Computed values

* (NH4)2C2O4·H2O in P2_12_12: r2SCAN+rVV10 splitting of the top two valence bands 0.00 eV
* TaReSi in Ima2: r2SCAN C44 117 GPa, C55 164 GPa, C66 171 GPa
* Sb2SeS2 in Pnma, S-site vacancy (V_S), 4c site (0.36, 0.25, 0.77): r2SCAN+rVV10 with HSE06 band edges (remark: By its imaginary polar vibration the perfect crystal would distort at 0 K, and these numbers are for the undistorted form) (2+/0) thermodynamic transition level above the valence band edge 0.07 eV, (2+/0) thermodynamic transition level below the conduction band edge 0.66 eV, (0/1−) thermodynamic transition level above the valence band edge 0.68 eV, (0/1−) thermodynamic transition level below the conduction band edge 0.06 eV
* SrBiSe2F in P4/nmm: r2SCAN+rVV10 m_h (∥ ab) 0.17 m0, hole effective mass along the c axis 37 m0